Simulation summary

- CaPb2SnCl8 (P2/m): r2SCAN+rVV10 effective mass of electrons 0.82 m0
- C7H5NdO7S (P-1): r2SCAN+rVV10 effective mass of electrons 11.00 m0
- TlBi2Cl7 (P-1, No. 2): r2SCAN+rVV10 effective mass of electrons 1.40 m0
- Cs(NH3)NH2 (Pnma): r²SCAN effective mass of electrons 0.42 m0